DFT results

1. CdO8S2Sr (No. 148): r²SCAN+D4 unit cell volume (hexagonal axes, 36 atoms) 445.5 Å³
2. AlCl6Ga (No. 5): PET-MAD-S 1.6+D3(BJ) (machine-learned potential) unit cell volume 358.8 Å³, number of formula units Z 2
3. Sr3N2 (P-3m1): optB88-vdW unit cell volume 119.2 Å³, number of atoms in the cell 5
4. Fe7Pd2 (No. 164): SOGGA11 unit cell volume (9 atoms) 120.3 Å³
5. simple cubic Si: LDA unit cell volume (1 atom) 15.83 Å³
6. LiMn2O4 (Fd-3m): PBE unit cell volume 540.4 Å³, number of atoms in the cell 56, volume per atom 9.650 Å³
7. TiZn (No. 227): r2SCAN unit cell volume 1501 Å³, number of atoms in the cell 96
8. BBeSi (No. 216): SevenNet-l3i5 (machine-learned potential) unit cell volume (Z = 4) 110.0 Å³, volume per atom 9.164 Å³
9. MgHfZrAg (P4mm): r2SCAN unit cell volume (Z = 1) 83.92 Å³
10. LaSSn (No. 129): r²SCAN+rVV10 unit cell volume 158.9 Å³, number of formula units Z 2
11. Cs2CuF6 (No. 139): r2SCAN unit cell volume 355.5 Å³, number of formula units Z 2
12. TaAl (P63/mmc): HSE06 unit cell volume 68.30 Å³, number of atoms in the cell 4
13. AlZn3 (No. 166): SevenNet-0 (machine-learned potential) unit cell volume (hexagonal axes, Z = 3) 184.9 Å³, volume per atom 15.40 Å³
14. CaK2MgP2 (No. 115): r2SCAN unit cell volume (Z = 1) 167.6 Å³
15. Si6V7W3 (No. 189): LDA unit cell volume 205.8 Å³, number of formula units Z 1
16. Ba3Hf2PbO9 (P-3m1): TM unit cell volume (Z = 1) 223.3 Å³